DFT results

When PdAs (palladium arsenide) [#194] is calculated with r2SCAN, the electrons per atom (filled shells, Pd 4d) is 9.1, the band centre from the Fermi level (filled shells, Pd 4d) is -3.70 eV, the electrons per atom (filled shells, As 4s) is 1.7, the band centre from the Fermi level (filled shells, As 4s) is -11.36 eV, the electrons per atom (filled shells, As 4p) is 3.4 and the band centre from the Fermi level (filled shells, As 4p) is -3.89 eV.
When P-3m1 NiTe2(0001) on P-3m1 SnS2(0001) is calculated with r²SCAN+rVV10 with HSE06 band edges (remark: this method failed a lab check: a barrier's change between two metals on one substrate), the electron barrier is 0.288 eV and the hole barrier is 2.00 eV.
When VNb2CN2 [I4/mmm] is calculated with LAK, the computed band gap is 0.00 eV.
When Na₂PrDyO₄ (sodium praseodymium dysprosium oxide) [#119] is calculated with r2SCAN (remark: 4f levels left out), the energy above hull is 12 meV/atom and the density is 5.84 g/cm³.
We ran r2SCAN on Zr3Pt3ZnIn2 [Amm2] (remark: metallic, and in good metals electrons carry most of the heat) and found that its bulk over shear modulus is 2.31, its longitudinal sound speed is 4.57 km/s, its transverse sound speed is 2.39 km/s, its mean sound speed is 2.68 km/s, its Debye temperature is 300 K and its minimum lattice thermal conductivity is 0.74 W/(m K).
We ran HSE06 on AlTi2Te4 [C2/m] and found that its computed band gap is 0.25 eV.
When the (101) surface plane of Ca₄YS₅ (calcium yttrium sulfide) [#139] (half a layer of S termination above Ca, S, Ca, S and Y) is calculated with r2SCAN, the surface energy is 1.11 J/m2.
When a neutral rubidium self-interstitial in C₄LaN₈RbSi [#82] (30-atom host supercell, chemical potentials taken from the elemental phases) is calculated with PET-OMat-S (machine-learned potential), the defect formation energy is -0.82 eV.
We ran r2SCAN on intermetallic MgTi₂Pd₉ [#123] and found that its energy of formation is -0.62 eV/atom.
We ran r²SCAN+SOC on NiRh4CuAl2 [P4/mmm] and found that its orbital moments (spins along c, Ni) is 0.081 μB, its orbital moments (spins along c, Cu) is -0.003 μB, its orbital moments (spins along a, Ni) is 0.086 μB and its orbital moments (spins along a, Cu) is 0.001 μB.
We ran r²SCAN+rVV10 on La₄N₂Se₂Te [#12] and found that its distance to the next valence band is 0.11 eV.
When intermetallic Hf₄FeCo₃ [#139] is calculated with r2SCAN, the log moment slope with log volume is 1.82 and the hydrostatic bulk modulus is 155 GPa.
When zinc-blende AlN (-3% [110] uniaxial strain, lateral dimensions fixed) is calculated with r2SCAN, the energy relative to the unstrained cell is 13.28 meV/atom and the uniaxial stress, positive in tension is -13.94 GPa.
When Na₄SnSe₄ (sodium tin selenide) [#114] is calculated with vdW-DF3-opt1 (remark: doubtful: it includes the strain energy of another functional's geometry), the energy of formation is -0.95 eV/atom.
We ran r2SCAN on SrCPH6I3 [Pm] and found that its energy above hull is 1 meV/atom, its cohesive energy is 3.19 eV/atom, its density is 3.09 g/cm³ and its formation energy with spin-orbit coupling is -0.633 eV/atom.
We ran r²SCAN+rVV10 on InAlTe3 [P21/c] and found that its field gradient Vzz (In) is -5.19 ×10²¹ V/m², its field gradient's asymmetry (In) is 0.55, its quadrupole coupling size (In) is 96.9 MHz, its highest NQR line (In) is 15.7 MHz, its field gradient Vzz (Al) is 0.79 ×10²¹ V/m² and its field gradient's asymmetry (Al) is 0.62.
When Cu3(PO4)F3 [R3] is calculated with r²SCAN+U, the energy above hull is 140 meV/atom and the density is 3.59 g/cm³.
When intermetallic AgIn₆Sn [#2] is calculated with r2SCAN, the reflectance (450 nm) is 81 %, the reflectance (550 nm) is 80 %, the reflectance (633 nm) is 82 % and the reflectance (650 nm) is 83 %.
When NOP [#24] (+1.6% [100] uniaxial strain, lateral dimensions fixed) is calculated with PBEsol, the static permittivity is 6.3.
When an ultrathin sheet of SeTeW [#59] (2-layer slab) is calculated with r²SCAN-L, the computed smallest direct gap is 1.156 eV.
When CaAu6Zn6 [P6/mmm] is calculated with r2SCAN, the absorption of a small sphere in water (400 to 700 nm) is 15 μm²/μm³ and the absorption of a small sphere in water (700 to 1350 nm) is 2.4 μm²/μm³.
When a tellurium-for-iodine substitution in INa₂O₆Sc [#148] (1 out of 4) is calculated with r2SCAN, the lattice constant a is 5.494 Å, the lattice constant c is 13.50 Å, the mean distance from the doped site to its 6 nearest neighbours is 1.905 Å and the change in volume per atom is 0.987 %.
We ran r2SCAN on Ti5Sn3As [P63/mcm] and found that its absorption of a small sphere in water (400 to 700 nm) is 14 μm²/μm³ and its absorption of a small sphere in water (700 to 1350 nm) is 5.3 μm²/μm³.
We ran r2SCAN on intermetallic Ba₂Pt₇In₁₂ [#174] and found that its states at the Fermi level is 0.35 per eV per atom.